First-principles data

- CuCoRhMo (F-43m): HSE06 hybrid DFT (remark: not the ground state) cell volume 211.7 Å³, number of formula units Z 4, volume per atom 13.23 Å³